First-principles data

amorphous SiO2/largely crystalline HfO2 with an oxide layer of 75% Sc and 25% Bi; r2SCAN with HSE06's opening (remark: a learned potential made the glass); calculated slab gap: 4.745 eV